First-principles data

formula	symmetry	theory	result
Ti₄Au₄Al₃Tl	P-43m	HSE06	conventional cell volume (Z = 1) 229.5 Å³
NbP	I4₁md	MACE-MPA-0+D3(BJ) (machine-learned potential)	conventional cell volume (8 atoms) 120.5 Å³
Ge3N4	C2/m	r²SCAN	conventional cell volume 296.0 Å³; number of atoms in the cell 28
Mg₂CdBN₃	P6₃/mmc	LDA	conventional cell volume (Z = 2) 188.4 Å³